First-principles data

r2SCAN+rVV10 run on La2YInO (P4/mmm) finished: energy above the convex hull = 28 meV/atom, atomisation energy per atom = 5.25 eV per atom, density of states at the Fermi level = 0.64 per eV per atom, Sommerfeld parameter γ from the bare DOS at E_F = 7.55 mJ/(mol K²), mass per unit volume = 6.72 g/cm^3
PBEsol+DMFT run on ZrGa2-type TiAl2, [001]–[010] shear strain: +4.5% finished: Sommerfeld parameter γ = 3.198 mJ/(mol K²)
r²SCAN run on cubic Laves phase CePt2 finished: energy above the convex hull = 0.0 meV/atom, atomisation energy per atom = 6.24 eV per atom, density of states at the Fermi level = 0.45 per eV per atom, Sommerfeld parameter γ from the bare DOS at E_F = 3.15 mJ/(mol K²), mass per unit volume = 15.07 g/cm^3, ΔE_f with SOC = -1.110 eV per atom
r2SCAN+rVV10 run on C10H18N2O6Zn2 (P21/c, monoclinic) finished: vibrational contribution to the entropy at 50 K = 34 J/(mol K), vibrational contribution to the entropy at 100 K = 99 J/(mol K), vibrational contribution to the entropy at 200 K = 232 J/(mol K), vibrational contribution to the entropy at 298 K = 350 J/(mol K), vibrational contribution to the entropy at 600 K = 665 J/(mol K), vibrational contribution to the entropy at 1000 K = 999 J/(mol K)
PBEsol+DMFT run on Ni5SiAs (P4/mmm, tetragonal), +0.5% strain applied along the [001] axis finished: Sommerfeld parameter γ = 11.683 mJ/(mol K²)
r²SCAN run on La2Rh3In (R-3m) finished: energy above the convex hull = 36 meV/atom, atomisation energy per atom = 5.17 eV per atom, density of states at the Fermi level = 0.41 per eV per atom, Sommerfeld parameter γ from the bare DOS at E_F = 5.88 mJ/(mol K²), mass per unit volume = 9.47 g/cm^3
r²SCAN run on Au (I4/mmm) finished: energy above the convex hull = 9 meV/atom, atomisation energy per atom = 3.41 eV per atom, density of states at the Fermi level = 0.27 per eV per atom, Sommerfeld parameter γ from the bare DOS at E_F = 0.63 mJ/(mol K²), mass per unit volume = 18.45 g/cm^3, ΔE_f with SOC = 0.010 eV per atom [observed: Au (Fm-3m): cohesive energy 368.2 kJ/mol, or 3.816 eV per atom, Sommerfeld coefficient 0.7 mJ/(mol K²) (low-temperature specific heat), density 19.3 g/cm³ (pure)]
a learned potential, harmonic, on a structure that the potential relaxed and DFT didn't run on Na2MgMnF6 (Pna21) finished: first phononic band gap edge ratio from a machine-learned interatomic potential (upper/lower, 1 when there is no gap) = 1, zero-point vibrational energy (ZPVE) from a machine-learning interatomic potential = 48.1 meV/atom, S_vib (298 K, MLIP) = 246 J/(mol K)
r²SCAN run on Sc6Co5Pt (Cmmm, orthorhombic) finished: energy above the convex hull = 0.0 meV/atom, atomisation energy per atom = 4.95 eV per atom, density of states at the Fermi level = 0.35 per eV per atom, Sommerfeld parameter γ from the bare DOS at E_F = 10.0 mJ/(mol K²), mass per unit volume = 6.59 g/cm^3, ΔE_f with SOC = -0.491 eV per atom
r2SCAN+rVV10 run on Cs2CeCl6 (P-3m1) finished: heat capacity C_v at 50 K = 117.0 J/(mol K), heat capacity C_v at 100 K = 171.9 J/(mol K), heat capacity C_v at 200 K = 206.1 J/(mol K), heat capacity C_v at 298 K = 216.0 J/(mol K), heat capacity C_v at 600 K = 222.3 J/(mol K), heat capacity C_v at 1000 K = 224.1 J/(mol K)
PBEsol+DMFT run on NiAuIn4 (P4/mmm, tetragonal) finished: Sommerfeld parameter γ = 5.298 mJ/(mol K²)
r²SCAN run on Mg2Fe3As (R-3m, rhombohedral) finished: energy above the convex hull = 272 meV/atom, atomisation energy per atom = 3.44 eV per atom, density of states at the Fermi level = 0.79 per eV per atom, Sommerfeld parameter γ from the bare DOS at E_F = 11.22 mJ/(mol K²), mass per unit volume = 5.54 g/cm^3
r2SCAN+rVV10 run on amorphous Si-N-C (34 at.% N and 20 at.% C, balance Si, 2.736 g/cm3) (remark: a learned potential made the glass; the glass is under strong stress) finished: phonon contribution to the entropy at 300 K = 1.27 k_B per atom, ZPE = 102 meV/atom
r²SCAN run on Ca6PtAu (Amm2, orthorhombic) finished: energy above the convex hull = 11 meV/atom, atomisation energy per atom = 3.26 eV per atom, density of states at the Fermi level = 0.71 per eV per atom, Sommerfeld parameter γ from the bare DOS at E_F = 13.36 mJ/(mol K²), mass per unit volume = 4.12 g/cm^3, ΔE_f with SOC = -0.558 eV per atom
PBEsol+DMFT run on La6Ni4N6SbP3 (Amm2, orthorhombic) finished: Sommerfeld parameter γ = 11.72 mJ/(mol K²)
r²SCAN run on Zr2CoSn2 (C2/m) finished: energy above the convex hull = 75 meV/atom, atomisation energy per atom = 4.97 eV per atom, density of states at the Fermi level = 0.39 per eV per atom, Sommerfeld parameter γ from the bare DOS at E_F = 4.55 mJ/(mol K²), mass per unit volume = 7.89 g/cm^3, ΔE_f with SOC = -0.443 eV per atom